crystal; space group; method; cell volume per atom [A^3/atom]
Y4Rh2Ir; R-3m; r²SCAN; 22.6